Simulation summary

According to r2SCAN meta-GGA, Zr₃Pd₂PtZn₃ in P6̄2m has a formation energy of -0.68 eV per atom.

At the DFT-LDA level, YZrN2 in R-3m shows a formation energy of -2.14 eV per atom.

At the HSE06 hybrid DFT level, BaV₂O₂F₈ in P622 (ISPIN = 1) shows a formation energy of -3.15 eV per atom.

According to SevenNet-0 (machine-learned potential), Sn6Te5Se in C2/m has a formation energy of -0.34 eV per atom.

According to DFT-LDA, InAl₂PSb₂ in P3m1 has a formation energy of -0.14 eV per atom.

At the HSE06 hybrid DFT level, Tl₂PbF₂I₄ in I4/mmm shows a formation energy of -0.96 eV per atom.

At the r²SCAN+U level, CuMnWO6 in P42nm shows a formation energy of -1.71 eV per atom.

At the PET-OMAD-S (machine-learned potential) level, BaSrPdGa in R3m shows a formation energy of -0.51 eV per atom.

According to HSEsol, ScGaO₃ in Pnma has a formation energy of -2.89 eV per atom.

According to r2SCAN meta-GGA, LaCu₅Zn₇ in Imm2 has a formation energy of -0.18 eV per atom.

At the r2SCAN meta-GGA level, Ta₆VRu₅ in Cmmm shows a formation energy of -0.39 eV per atom.

At the r2SCAN meta-GGA level, Sc₅IrZn₄ in P4/mmm shows a formation energy of -0.56 eV per atom.